Computed values

| Crystal | Symmetry | Functional | Result |
|---|---|---|---|
| Cd4S7SeZn4 | P3m1 | r²SCAN+D3(BJ) | unit cell volume (16 atoms) 359.2 Å³ |
| O2Se | Pm | r²SCAN+rVV10 | unit cell volume (42 atoms) 697.2 Å³ |
| CdHgSeTe | Pmm2 | PBEsol+D3(BJ) | unit cell volume 121.8 Å³; number of atoms in the cell 4 |
| Rh-Co compound RhCo2 | P-3m1 | r²SCAN | unit cell volume (Z = 1) 36.32 Å³; volume per atom 12.11 Å³ |
| thallium indium selenide (Tl2In2Se3) | P21/c | HSE06+D3 | unit cell volume (Z = 4) 800.8 Å³ |
| C2O6Rb2Zn | C2/m | r²SCAN | unit cell volume (22 atoms) 338.4 Å³ |
| niobium titanium oxide (NbTi2O6) | C222 | MACE-MPA-0 (machine-learned potential) | unit cell volume 390.7 Å³; number of formula units Z 2; volume per atom 21.70 Å³ |
| Cl2FHKV | Pmmm | PET-OMat-S (machine-learned potential) | unit cell volume 121.7 Å³; number of atoms in the cell 6; volume per atom 20.28 Å³ |
| spinel LiO4Ti2 | Fd-3m | r²SCAN | unit cell volume 590.2 Å³; number of formula units Z 8 |
| BaAl2O4 | P6322 | MS2 | unit cell volume (Z = 2) 207.7 Å³ |
| Mn-Co-Ni-Zn compound MnCoNiZn | F-43m | r²SCAN | unit cell volume 187.4 Å³; number of atoms in the cell 16 |
| tantalum niobium phosphide (TaNbP2) | Cm | SevenNet-l3i5 (machine-learned potential) | unit cell volume 256.7 Å³; number of formula units Z 4 |
| holmium nickel phosphide (HoNi4P2) | P42/mnm | r²SCAN | unit cell volume (Z = 2) 176.5 Å³ |
| Cr-Ni compound Cr2Ni3 | I4/mmm | r²SCAN | unit cell volume (10 atoms) 106.5 Å³ |
| fcc Ir | Fm-3m | optB88-vdW | unit cell volume (4 atoms) 58.52 Å³ |
| sodium aluminum oxide (NaAl11O17) | P63/mmc | r²SCAN+D3 | unit cell volume (Z = 2) 607.3 Å³ |
| titanium niobium oxide (TiNbO4) | I-4m2 | PBEsol | unit cell volume 145.6 Å³; number of formula units Z 2 |
| CdMgSSe | I41md | r²SCAN | unit cell volume 327.5 Å³; number of atoms in the cell 16 |
| Pt-Ni-Cu compound PtNi2Cu3 | P-6m2 | PBEsol | unit cell volume (Z = 1) 71.26 Å³ |
| cesium thulium cadmium telluride (CsTmCdTe3) | Cmcm | r²SCAN+D4 | unit cell volume 887.3 Å³; number of atoms in the cell 24; volume per atom 36.97 Å³ |
| yttrium titanium aluminum nitride (YTi2AlN4) | P-42m | PBEsol | unit cell volume 102.5 Å³; number of atoms in the cell 8 |
| YZrNb2Ge2 | P4mm | SCAN | unit cell volume 119.2 Å³; number of atoms in the cell 6 |
| Hf2GeSiTe2 | P-4m2 | PBEsol | unit cell volume 126.5 Å³; number of formula units Z 1 |
| Pd-Sn compound Pd5Sn3 | Cmmm | r²SCAN | unit cell volume 274.1 Å³; number of formula units Z 2 |